Simulation summary

melt-quenched amorphous Si$_{30.4}$Al$_{6.5}$B$_{3.6}$O$_{26.8}$N$_{32.7}$ by r²SCAN+rVV10 (remark: a learned potential made the glass) => mean Born effective charge of aluminum 2.77 e, mean Born effective charge of boron 2.12 e, mean Born effective charge of nitrogen -2.21 e, mean Born effective charge of oxygen -1.89 e, mean Born effective charge of silicon 3.21 e
melt-quenched amorphous germanium-selenium-sulfur (40 at.% Ge, 28 at.% Se and 32 at.% S) by r²SCAN+rVV10 (remark: a learned potential made the glass) => mean Born effective charge of germanium 2.41 e, mean Born effective charge of sulfur -1.74 e, mean Born effective charge of selenium -1.48 e
melt-quenched amorphous Ti-Bi-Te-O (cation ratio Ti:Bi:Te = 62:17:21) by r²SCAN+rVV10 (remark: a learned potential made the glass) => mean Born effective charge of bismuth 4.59 e, mean Born effective charge of oxygen -2.56 e, mean Born effective charge of tellurium 4.40 e, mean Born effective charge of titanium 5.16 e
amorphous Si58Ge30Zr12 oxide by r²SCAN+rVV10 (remark: a learned potential made the glass; the cells have voids) => mean Born effective charge of germanium 3.28 e, mean Born effective charge of oxygen -1.72 e, mean Born effective charge of silicon 3.32 e, mean Born effective charge of zirconium 4.33 e
melt-quenched amorphous B-Al-Ba-O (cation ratio B:Al:Ba = 42:39:19) by r²SCAN+rVV10 (remark: a learned potential made the glass) => mean Born effective charge of aluminum 2.64 e, mean Born effective charge of boron 2.07 e, mean Born effective charge of barium 2.61 e, mean Born effective charge of oxygen -1.70 e
melt-quenched amorphous Si$_{39.8}$Al$_{2.1}$O$_{8.7}$N$_{49.4}$ by r²SCAN+rVV10 (remark: a learned potential made the glass) => mean Born effective charge of aluminum 2.76 e, mean Born effective charge of nitrogen -2.40 e, mean Born effective charge of oxygen -2.05 e, mean Born effective charge of silicon 3.28 e
amorphous In47Sn31Si22 oxide by r²SCAN+rVV10 (remark: a learned potential made the glass) => mean Born effective charge of indium 3.29 e, mean Born effective charge of oxygen -1.99 e, mean Born effective charge of silicon 3.31 e, mean Born effective charge of tin 3.95 e
melt-quenched amorphous arsenic-antimony-tellurium-selenium (21 at.% As, 16 at.% Sb, 13 at.% Te and 50 at.% Se) by r²SCAN+rVV10 (remark: a learned potential made the glass) => mean Born effective charge of arsenic 1.68 e, mean Born effective charge of antimony 3.06 e, mean Born effective charge of selenium -1.61 e, mean Born effective charge of tellurium -0.32 e